YAuSi in P63mc; HSEsol; volume of the unit cell: 118.4 Å³; number of formula units Z: 2
Al3P2Sb in P-4m2; DFT (r2SCAN); cell volume V: 278.7 Å³; number of formula units Z: 2; volume per atom: 23.23 Å³
BaY2F8 in C2/m; DFT (r2SCAN); cell volume V (22 atoms): 308.0 Å³
D022 Mn3Ge; DFT (PBE); unit cell volume: 99.12 Å³; number of formula units Z: 2
Ba5Sb2P2 in Cc; DFT (r2SCAN); cell volume V: 1338 Å³; number of atoms in the cell: 36
Li3CoFeO5 in P21; r²SCAN+U; unit-cell volume: 215.4 Å³; number of atoms in the cell: 20; volume per atom: 10.77 Å³
Al4P3Sb in Pmm2; DFT (LDA); unit-cell volume (8 atoms): 175.0 Å³
TiSiC2 in P3m1; PET-MAD-S 1.6 (machine-learned potential); volume of the unit cell: 92.98 Å³; number of formula units Z: 2
InGaPBi in Cm; SevenNet-l3i5 (machine-learned potential); unit cell volume: 708.1 Å³; number of formula units Z: 6
TiFe4Co2Al2Si3 in P-3m1; DFT (r2SCAN); conventional cell volume (12 atoms): 130.1 Å³; volume per atom: 10.84 Å³
ordered MgSn1.5Ge1.5O4 in Pm; WC; cell volume V (16 atoms): 231.8 Å³
Ac2Be2O5 in C2/c; DFT (r2SCAN); conventional cell volume: 442.4 Å³; number of formula units Z: 4
perovskite KVF3 in Pm-3m; PBE0; conventional cell volume (5 atoms): 71.15 Å³
WZrN2 in Pmma; PET-OMat-S (machine-learned potential); unit cell volume: 90.03 Å³; number of formula units Z: 2
Ni4Au2CuAg2 in C2/m; DFT (r2SCAN); unit cell volume (Z = 2): 246.3 Å³; volume per atom: 13.68 Å³
cubic SrTiO3; DFT (PBEsol); conventional cell volume (5 atoms): 59.13 Å³; volume per atom: 11.83 Å³
Zr2CN4 in P-3m1; r²SCANh+SOC; cell volume V: 87.47 Å³; number of formula units Z: 1; volume per atom: 12.50 Å³
ZnHg5Te6 in P1; rev-vdW-DF2; volume of the conventional unit cell (Z = 1): 375.0 Å³
Ru2PtNi in P3m1; PET-OMat-S (machine-learned potential); cell volume V (4 atoms): 54.58 Å³
Ca2MnRhO6 in P2_1/m; r²SCAN+U; unit cell volume (20 atoms): 217.2 Å³; volume per atom: 10.86 Å³
L12 AuAg3 in Pm-3m; rev-vdW-DF2; unit cell volume (Z = 1): 69.80 Å³; volume per atom: 17.45 Å³
ScMoB4 in Immm; DFT (r2SCAN); cell volume V: 109.3 Å³; number of formula units Z: 2
In2CS in R3m; SevenNet-0 (machine-learned potential); volume of the unit cell (hexagonal axes): 251.0 Å³; number of atoms in the cell: 12
Zn2SiO4 in I-42d; DFT (r2SCAN); unit cell volume (28 atoms): 316.7 Å³; volume per atom: 11.31 Å³